Calculated properties

r2SCAN+U run on Ba2LaMoO6 [C2/m, monoclinic] finished: electric field gradient Vzz at Ba = -3.56 ×10²¹ V/m², (Vxx − Vyy)/Vzz at the Ba site = 0.29, magnitude of e²qQ/h at the Ba site = 20.3 MHz, highest nuclear quadrupole resonance frequency of barium = 10.3 MHz, electric field gradient Vzz at La = -6.93 ×10²¹ V/m², (Vxx − Vyy)/Vzz at the La site = 0.78